{"compound": "orthorhombic Si7C", "space_group": "Pmm2", "system": "-1.2% uniaxial strain along [010]", "method": "r2SCAN meta-GGA", "longest distance from Si to its first shell of neighbours [Å]": 2.387, "mean transverse strain [%]": 0.242}
{"compound": "monoclinic ordered CoSi0.5Ge0.5", "space_group": "Cm", "system": "+1.6% uniaxial strain along [001]", "method": "r2SCAN meta-GGA", "longest distance from Si to its first shell of neighbours [Å]": 2.824, "mean transverse strain [%]": -0.494}